formula  space group  method  remark  result
orthorhombic Ti$_{4}$SiC$_{2}$  #63  HSE06  -  cell volume V (28 atoms) 350.1 Å³
zincblende gallium arsenide  -  PBE  -  conventional cell volume (Z = 4) 191.9 Å³
cubic PtAg$_{2}$  #225  r2SCAN  -  volume of the conventional unit cell (Z = 4) 239.6 Å³; volume per atom 19.97 Å³
Hf5TiC4N2  C2/m  r2SCAN  -  unit cell volume (24 atoms) 283.6 Å³
monoclinic Sb$_{2}$TeSe$_{4}$  #12  SevenNet-l3i5+D3(BJ) (machine-learned potential)  -  volume of the unit cell 440.9 Å³; number of formula units Z 2
triclinic Fe$_{2}$O$_{3}$ (iron(III) oxide)  #2  r²SCAN+U  -  unit cell volume (Z = 4) 219.4 Å³
monoclinic ordered SnS$_{1.5}$Se$_{0.5}$  #10  PBE+D3(BJ)  -  unit cell volume 278.3 Å³; number of atoms in the cell 12
orthorhombic La$_{6}$YMg$_{5}$  #65  r2SCAN  -  volume of the conventional unit cell 772.8 Å³; number of formula units Z 2
monoclinic NH$_{4}$FeCl$_{3}$  #8  r²SCAN+rVV10  -  conventional cell volume 490.0 Å³; number of atoms in the cell 36
trigonal NaMgScF$_{6}$  #163  r2SCAN  -  unit cell volume 234.4 Å³; number of atoms in the cell 18
fcc rhodium metal  -  PBE  -  unit-cell volume 56.16 Å³; number of atoms in the cell 4
cubic MnCoGa$_{2}$  #225  PBE  doubtful  unit cell volume 209.9 Å³; number of atoms in the cell 16
Ba3WS6  Fm-3m  PBE  -  conventional cell volume 1172 Å³; number of atoms in the cell 40; volume per atom 29.31 Å³
monoclinic Pb$_{6}$S$_{5}$Se  #12  HSE06  -  unit-cell volume (Z = 2) 648.5 Å³; volume per atom 27.02 Å³
orthorhombic Cd$_{3}$TeS$_{2}$  #36  Stillinger-Weber (force field)  -  volume of the conventional unit cell (Z = 4) 661.8 Å³; volume per atom 27.57 Å³
hexagonal SrCaGe  #189  r2SCAN  -  cell volume 275.6 Å³; number of formula units Z 3
zinc-blende ZnS  F-43m  PET-OMAD-S (machine-learned potential)  -  cell volume 153.8 Å³; number of atoms in the cell 8
tetragonal LiSrYH$_{4}$F$_{2}$  #107  r2SCAN  -  unit cell volume 239.4 Å³; number of formula units Z 2
rhombohedral CoBO$_{3}$  #167  r²SCANh  -  volume of the conventional unit cell (hexagonal axes) 231.9 Å³; number of atoms in the cell 30
rhombohedral ScTi$_{2}$FeO$_{6}$  #146  r2SCAN  -  unit-cell volume (hexagonal axes, Z = 3) 320.5 Å³
YCu  Pm-3m  r2SCAN  -  unit cell volume (Z = 1) 41.53 Å³
trigonal RaMgPH  #156  PET-MAD-S 1.6 (machine-learned potential)  -  cell volume 94.26 Å³; number of formula units Z 1
Ca2ZnO3  P-3m1  rigid-ion Morse (force field)  -  unit cell volume (6 atoms) 72.31 Å³
monoclinic RbPO$_{3}$ (rubidium metaphosphate)  #14  r2SCAN  -  cell volume (20 atoms) 331.8 Å³